| crystal | case | functional | energy in PBEsol above the mixture of its competing phases [meV per atom] |
|---|---|---|---|
| calcite-type aluminium orthoborate | compare: mixture | PBEsol against the same mixture relaxed again | 4 |